| Crystal | Symmetry | System | Theory | Remark | Result | lab value |
|---|---|---|---|---|---|---|
| Tm2Ni2Sn | P4/mbm | - | DFT-r2SCAN | - | imaginary part of the interband dielectric function at 3 eV 13; imaginary part of the interband dielectric function at 5 eV 7.0 | - |
| cesium lead thallium chloride (CsPbTlCl₆) | P312 | +2% (112̄0) biaxial strain, out-of-plane dimension fixed | mBEEF | - | strain energy per atom 1.783 meV per atom; average in-plane normal stress (+ tensile, − compressive) 0.520 GPa | - |
| InPO4 | I-4 | - | r2SCAN shifted to the HSE06 gap | - | index of refraction at 589 nm for light polarized perpendicular to the c-axis 1.56; RI at 589 nm (along c) 1.54 | InPO4 (orthorhombic, Cmcm): refractive index 1.608 (least principal value), refractive index 1.618 (middle principal value) |
| titanium vanadium niobium oxide (TiVNb₂O₈) | Immm | - | SCAN | - | near-Fermi-level density of states (DOS, window half-width ≈ 0.4 eV) 0.327 states/eV per atom; spin polarization ratio near the Fermi energy 59.20 %; highest spin magnetic moment among all atomic sites 2.030 Bohr magnetons | - |
| palladium platinum aluminum silicide (Pd₃PtAl₃Si) | R3 | - | DFT-r2SCAN | - | elastic stiffness constant C11 266 GPa; elastic stiffness constant C12 123 GPa; elastic stiffness constant C13 136 GPa; elastic stiffness constant C33 303 GPa; elastic stiffness constant C44 74.1 GPa; elastic stiffness constant C14 4.9 GPa | - |
| ScPd₂InGa₂ intermetallic | P3̄m1 | - | DFT-r2SCAN | - | Drude plasma energy ħΩ_p 5.66 eV; RMS Fermi velocity 6.73 ×10⁵ m/s; product of resistivity and mean free path 10.9 ×10⁻¹⁶ Ω m²; minimum plasma frequency 5.64 eV; largest intraband plasma frequency 5.70 eV; electrical resistivity times electron mean free path (ρ·λ) for transport along the best axis 10.8 ×10⁻¹⁶ Ω m² | - |
| gold rhodium sulfide (AuRhS₂) | R3̄m | - | DFT-HSE06 | - | lowest q = 0 optical phonon frequency ν_opt (minus sign if imaginary) 86.44 1/cm | - |
| cobalt hydride (Co₃H) | P6₃/mmc | - | DFT-r2SCAN | - | theoretical density 8.74 g/cm³; cohesive energy of the solid 4.08 eV atom⁻¹; density of states at the Fermi energy 0.56 per eV per atom | - |
| LaMgPd intermetallic | P6̄2m | - | DFT-r2SCAN | - | electron-phonon coupling strength 0.57; percentage of the electron-phonon coupling constant λ from the three lowest branches 24 %; superconducting critical temperature Tc 1.3 K; superconducting critical temperature Tc (anisotropic calculation) 1.4 K; Tc (McMillan) 1.5 K; Allen–Dynes Tc 1.5 K | - |
| ordered Zr₀.₇₅Ti₀.₂₅Se₂ | R3̄m | - | r2SCAN+rVV10 shifted to the HSE06 gap | - | n∞ 3.43; high-frequency relative permittivity 11.8; refractive index n (λ = 589 nm) 5.01; long-wavelength birefringence 0.825; 589 nm birefringence 1.909; direct absorption edge (α = 1 μm⁻¹) 1.05 eV | - |
| Y₂O₂Se | P3̄m1 | - | r2SCAN+rVV10 | - | shear elastic modulus 69 GPa; elastic modulus (E) 174 GPa | - |
| Sc₂FeCo₃ intermetallic | R3̄m | - | DFT-r2SCAN | - | shortest Fe–Co bond length 2.42 Å; shortest Sc–Co bond length 2.81 Å | - |
| Zr₀.₉₃₈Ru₀.₀₆₂O₂ | P2₁/c | chemically disordered alloy | DFT-r2SCAN | - | average volume per atom 11.8 Å³/atom | - |
| Ca₂Sr₂Sb₂Te | I4/mmm | - | DFT-PBEsol | - | electron effective mass 0.09 m₀ | - |
| CsCl-type FeCo | - | uniaxial [001] strain of +0.8% | PBEsol+SOC | - | near-Fermi-level density of states (DOS, window half-width ≈ 0.2 eV) 0.822 states/eV per atom; highest spin magnetic moment among all atomic sites 2.715 Bohr magnetons; maximum absolute local orbital moment 0.066 Bohr magnetons | unstrained FeCo (CuZn type, Pm-3m): ordered moment 3 μB (for Fe, ordered state) |
| Sc2NiIn | P4/mmm | - | DFT-r2SCAN | - | occupation n_3d per Sc atom 1.9; mean energy of the filled scandium 3d states measured from the Fermi level -2.02 eV; occupation n_3d per Ni atom 8.9; mean energy of the filled nickel 3d states measured from the Fermi level -2.10 eV; occupation n_5s per In atom 1.2; mean energy of the filled indium 5s states measured from the Fermi level -5.98 eV | - |
| N | P6₃/mmc | uniaxial [112̄0] strain of +4.5% | HSE06+D3 | - | lowest q = 0 optical phonon frequency ν_opt (minus sign if imaginary) -48.84 1/cm | - |
| 51R-SiC | - | at 600 kelvin | DFT-r2SCAN | - | size of cubic forces relative to harmonic forces in per cent for classical thermal motion 14; four-phonon percentage of the total scattering rate of heat-carrying phonons 4; percentage of lattice thermal conductivity from wave-like tunnelling 2 | - |
| HfRh₄ intermetallic | I4/m | - | DFT-HSE06 | - | calculated band-gap energy 0.00 eV | - |
| Ti3Ni2Si4 | C2/m | - | DFT-r2SCAN | - | B0 165 GPa | - |
| Ti₄CSb₂P | P3̄m1 | - | DFT-r2SCAN | - | bare Drude plasma energy 2.99 eV; minimum unscreened plasma energy over polarizations 2.66 eV; lowest plasmon excitation energy 18.57 eV; −Re(ε)/Im(ε) at a wavelength of 633 nm 0.17; solar absorptivity of the opaque material 45 %; luminous transmittance T_lum for a 10 nm thin film 31 % | - |
| rubidium antimonide (RbSb₂) | C2/m | tellurium on the antimony site (Te(Sb)), Wyck. 4i, x/a = 0.43, y/b = 0, z/c = 0.18 | r2SCAN+rVV10 with HSE06 band edges | - | (1+/0) defect level above the top of the valence band 0.28 eV; (1+/0) defect level below the bottom of the conduction band 0.60 eV; (0/1-) defect level above the top of the valence band 0.45 eV; (0/1-) defect level below the bottom of the conduction band 0.43 eV | - |
| chromium niobium oxide (CrNbO₄) | C2/m | (001) slab, outermost layer 2 O, subsurface Cr | r2SCAN+U | - | surface energy 1.00 J/m^2 | - |
| Ga₆NP₄As | P3m1 | - | BEEF-vdW | - | B0 76 GPa | - |
| Pd₆Ba₂SbAs | R3̄m | - | DFT-r2SCAN | - | Sb quadrupolar coupling magnitude 121 MHz; highest zero-field quadrupole resonance frequency of the Sb nuclei 36.2 MHz; zz component of the As electric-field-gradient tensor in its principal axis system 5.80 ×10²¹ V/m²; electric field gradient asymmetry η at the arsenic nucleus 0.00; As quadrupolar coupling magnitude 43.6 MHz; highest zero-field quadrupole resonance frequency of the As nuclei 21.8 MHz | - |
| HgCd3Te4 | P-43m | Te vacancy | DFT-HSE06 | further charges may be stable | (2+/0) defect level above the top of the valence band 0.78 eV; (2+/0) defect level below the bottom of the conduction band 0.34 eV | - |
| ZnAlBS4 | I-4 | at 600 K | DFT-r2SCAN | - | size of cubic forces relative to harmonic forces in per cent for classical thermal motion 21; four-phonon percentage of the total scattering rate of heat-carrying phonons 10; percentage of lattice thermal conductivity from wave-like tunnelling 3 | - |
| rubidium nickel bromide (RbNiBr₃) | P6₃/mmc | (101̄0) slab, d_slab = 12.5 Å | WC | not the ground state | surface electron affinity (EA) 3.85 eV | - |
| MgAg3Au2 | Cmmm | - | DFT-r2SCAN | - | zz component of the Mg electric-field-gradient tensor in its principal axis system 0.44 ×10²¹ V/m²; electric field gradient asymmetry η at the magnesium nucleus 0.55; Mg quadrupolar coupling magnitude 2.13 MHz; highest zero-field quadrupole resonance frequency of the Mg nuclei 0.608 MHz | - |
| amorphous silicon phosphorus lithium oxide (Si₀.₅₁P₀.₂₆Li₀.₂₃O₁.₇₈₅) | - | - | DFT-r2SCAN | a learned potential made the glass | static dielectric constant 4.823 | - |
| copper nickel selenide (CuNi₄Se₅) | Cmc2₁ | - | r2SCAN+rVV10 | - | formation energy -0.32 eV atom⁻¹ | - |
| Na₂SnP₂O₈ | P3̄ | 119Sn Mössbauer parameters | DFT-r2SCAN | - | Sn Mössbauer shift δ (w.r.t. CaSnO₃ or SnO₂) -0.17 mm/s; tin quadrupole splitting Δ 0.15 mm/s; zz component of the Sn electric-field-gradient tensor in its principal axis system -1.77 ×10²¹ V/m²; electric field gradient asymmetry η at the tin nucleus 0.00 | - |